PET-OMAD-S+D3(BJ) (machine-learned potential) run on HfCl4 [P2/c] finished: conventional cell volume = 254.0 Å³, number of formula units Z = 2
LDA run on Cd2Cu2Cs2Se3S [Cm] finished: conventional cell volume (20 atoms) = 536.1 Å³
PBEsol run on PbCuLa [P63mc] finished: conventional cell volume (6 atoms) = 146.5 Å³, volume per atom = 24.41 Å³
r²SCAN run on Hg2PCl2 [C2/m] finished: conventional cell volume (Z = 8) = 964.8 Å³
PET-OMAD-S (machine-learned potential) run on CdMgSi2Sb2As2 [C2] finished: conventional cell volume = 423.7 Å³, number of formula units Z = 2
PET-OMAD-S (machine-learned potential) run on Rh2W [Pnma] finished: conventional cell volume = 169.0 Å³, number of formula units Z = 4
r2SCAN+D3(BJ) run on palladium diselenide [Pnnm] finished: conventional cell volume (Z = 2) = 122.7 Å³
PET-MAD-S 1.6 (machine-learned potential) run on Al2AuTi3 [Cmmm] finished: conventional cell volume = 192.0 Å³, number of atoms in the cell = 12
B3LYP run on Ta2MgN4 [Fd-3m] finished: conventional cell volume (Z = 8) = 691.6 Å³
PBEsol run on BaCaSrFeO6 [I-4] finished: conventional cell volume = 274.9 Å³, number of formula units Z = 2
B3LYP run on B33 HfPt [Cmcm] finished: conventional cell volume (8 atoms) = 154.6 Å³, volume per atom = 19.32 Å³
PBEsol run on Cs2TaOBr5 [I4mm] finished: conventional cell volume = 597.4 Å³, number of atoms in the cell = 18